DFT results

## LaFe4Al8 [I4/mmm]
DFT-r2SCAN results
unit cell volume (Z = 2): 397.3 Å³
volume per atom: 15.28 Å³

## Ni2AuIn [Pm-3m]
DFT-r2SCAN results
unit cell volume (16 atoms): 230.9 Å³

## CsNaLiLaI6 [R3]
PBEsol+D3 results
unit cell volume (hexagonal axes, Z = 3): 1170 Å³

## TaNb3Pt8 [Immm]
PET-OMat-S (machine-learned potential) results
unit cell volume: 396.5 Å³
number of formula units Z: 2

## Ti2N2O [Cmc21]
DFT-r2SCAN results
unit cell volume: 327.1 Å³
number of formula units Z: 4

## RbK5I6 [C2/m]
r²SCAN+rVV10 results
unit cell volume: 1054 Å³
number of atoms in the cell: 24
volume per atom: 43.92 Å³

## TiSi [Cmmm]
DFT-PBEsol results
unit cell volume (4 atoms): 56.43 Å³

## Mn5Fe [Cmmm]
DFT-PBEsol results
remark: doubtful
unit cell volume: 126.9 Å³
number of atoms in the cell: 12

## SrNb [P-3m1]
DFT-r2SCAN results
unit cell volume (Z = 40): 3146 Å³

## AlBN2 [Pmc21]
DFT-HSE06 results
unit cell volume: 63.76 Å³
number of formula units Z: 2

## Li6ZnO4 [Cmcm]
DFT-r2SCAN results
unit cell volume: 397.8 Å³
number of formula units Z: 4

## Lu2CuRuO6 [P21/c]
DFT-r2SCAN results
unit cell volume (Z = 2): 227.8 Å³

## YHfZr2 [P4/mmm]
PET-OMat-S (machine-learned potential) results
unit cell volume: 98.87 Å³
number of formula units Z: 1
volume per atom: 24.72 Å³

## WZrSi2 [Imm2]
SevenNet-l3i5 (machine-learned potential) results
unit cell volume: 133.5 Å³
number of formula units Z: 2

## MnB2S4 [I-4]
DFT-r2SCAN results
unit cell volume: 228.9 Å³
number of atoms in the cell: 14

## LaOI [P4/nmm]
optB88-vdW results
unit cell volume: 159.9 Å³
number of atoms in the cell: 6
volume per atom: 26.65 Å³

## Tb3Fe2Si7 [Cmmm]
DFT-PBE results
unit cell volume: 405.4 Å³
number of formula units Z: 2

## TaPt2Se5Te [Cm]
rev-vdW-DF2 results
unit cell volume (Z = 2): 402.4 Å³

## Rb5AuSb2 [R-3m]
DFT-PBE results
unit cell volume (hexagonal axes, 24 atoms): 1021 Å³
volume per atom: 42.53 Å³

## NaBeP [P63/mmc]
r²SCAN+rVV10 results
unit cell volume: 101.3 Å³
number of atoms in the cell: 6

## BAl2N3 [P63mc]
DFT-PBEsol results
unit cell volume (12 atoms): 107.9 Å³

## Sc12Co6In [Im-3]
DFT-r2SCAN results
unit cell volume: 727.3 Å³
number of formula units Z: 2

## SrCaPd2H2 [P4mm]
DFT-r2SCAN results
unit cell volume: 99.18 Å³
number of formula units Z: 1
volume per atom: 16.53 Å³

## PtSiSb [Pbca]
r²SCAN+rVV10 results
unit cell volume (Z = 8): 463.7 Å³